Q: What does DFT-r2SCAN give for Ag₂ZnF₆ [P2₁/c]?
A: The shear modulus G is 13.2 GPa, the E-modulus is 36.1 GPa, the Poisson's ratio σ is 0.37, the density ρ is 5.01 g/cm3, the inverse volume compressibility is 41.4 GPa and the elastic anisotropy index Aᵁ is 3.8.

Task: estimate the r2SCAN+rVV10 result for C₁₈H₃₂Cl₂N₁₂O₄Zn [P1̄].
Answer: mean atomic volume 9.6 Å³ per atom

Q: What does DFT-r2SCAN give for SrAg₂SiSeS₃ [P1]?
A: The shear modulus G is 18.1 GPa, the E-modulus is 48.1 GPa, the Poisson's ratio σ is 0.33, the density ρ is 4.61 g/cm3, the inverse volume compressibility is 44.7 GPa and the elastic anisotropy index Aᵁ is 0.55.

Q: What does DFT-r2SCAN give for Nb₂Zn₃Ga₃ [Pmmm]?
A: The C11 is 249 GPa, the C12 is 88.8 GPa, the C13 is 89.3 GPa, the C22 is 239 GPa, the C23 is 83.6 GPa and the C33 is 230 GPa.

Experimentally, LiAlO2 (R-3m) has a density of 3.401 g/cm³ (α).
Task: estimate the DFT-r2SCAN result for alpha-lithium aluminum oxide.
Answer: density ρ 3.42 g/cm3, decomposition energy ΔEd (compound minus competing phases) -82 meV atom⁻¹ and cohesive energy 5.68 eV atom⁻¹

Task: estimate the DFT-r2SCAN result for CaAu6Si2 [P4/mmm].
Answer: bulk elastic modulus 118 GPa

Task: estimate the r2SCAN + SOC result for holes in alpha-zinc orthophosphate.
Answer: Seebeck coefficient at 600 K and a carrier concentration of 1e+18 cm⁻³ 771 μV K⁻¹, Seebeck coefficient at 600 K and a carrier concentration of 1e+19 cm⁻³ 573 μV K⁻¹, Seebeck coefficient at 600 K and a carrier concentration of 1e+20 cm⁻³ 376 μV K⁻¹ and Seebeck coefficient at 600 K and a carrier concentration of 1e+21 cm⁻³ 189 μV K⁻¹

In the lab, Sr2Nb2O7 (Cmc21) shows a band gap of 3.9 eV (layered perovskite).
Q: What does PBE0 give for Sr2Nb2O7 [Cmc21]?
A: The theoretical lowest direct bandgap is 5.18 eV.